Computed values

compound & symmetry & method & result \\
\hline
C2MoTa & P-3m1, #164 & DFT (LDA) & unit cell volume (Z = 1) 42.57 Å³ \\
AgNiSn6 & P3, #143 & DFT (r2SCAN) & unit cell volume 582.1 Å³; number of atoms in the cell 24; volume per atom 24.25 Å³ \\
ordered Hf0.5Zr0.5ReSi & P-62m, #189 & SevenNet-0 (machine-learned potential) & unit cell volume (18 atoms) 290.2 Å³ \\
1T-niobium ditelluride & - & r²SCAN+rVV10 & unit cell volume 81.57 Å³; number of formula units Z 1 \\
BaGe2Rh2 & I4/mmm, #139 & DFT (PBE) & unit cell volume (Z = 2) 215.9 Å³ \\
La3LiN & Pm-3m, #221 & r²SCAN+rVV10 & unit cell volume 136.2 Å³; number of formula units Z 1 \\
iridium monosilicide & P2_1/c, #14 & DFT (PBEsol) & unit cell volume 108.8 Å³; number of formula units Z 4 \\
ordered MnAl0.5Ga0.5 & P4/mmm, #123 & DFT (LDA) & unit cell volume (4 atoms) 49.30 Å³; volume per atom 12.32 Å³ \\
SnGeSe2 & Cm & DFT (LDA) & unit cell volume 385.5 Å³; number of formula units Z 4 \\
CuP2U & I4/mmm, #139 & DFT (PBEsol) & unit cell volume (Z = 4) 252.1 Å³ \\
ordered K2.5Rb1.5ThSe4 & P1, #1 & hybrid DFT (HSE06) & unit cell volume 695.0 Å³; number of atoms in the cell 18; volume per atom 38.61 Å³ \\
hafnium disulphide & Pca2_1, #29 & PET-OMat-S (machine-learned potential) & unit cell volume (12 atoms) 238.5 Å³ \\